{"formula": "NaH2AsO4·H2O", "sg": "P2_1/m", "xc": "r²SCAN+rVV10", "bulk modulus [GPa]": 37}
{"formula": "MgPt2O6", "sg": "P-31m", "xc": "r2SCAN", "bulk modulus [GPa]": 142}
{"formula": "Pd4Al3Ga3", "sg": "P2/c", "case": "2 + 2 superlattice", "xc": "PET-OMat-S (machine-learned potential)", "bulk modulus [GPa]": 111}
{"formula": "Mg3ZrZn4", "sg": "P4/mmm", "xc": "r2SCAN", "bulk modulus [GPa]": 72}
{"formula": "Ta2B", "sg": "I4/m", "xc": "r2SCAN", "bulk modulus [GPa]": 258}
{"formula": "Ta2Os3IrAl2", "sg": "Pn-3m", "xc": "r2SCAN", "bulk modulus [GPa]": 279}
{"formula": "LiBa2ScO4", "sg": "P4/mmm", "xc": "r2SCAN", "bulk modulus [GPa]": 80}
{"formula": "BaMg5Si3", "sg": "Cmcm", "xc": "r2SCAN", "bulk modulus [GPa]": 50}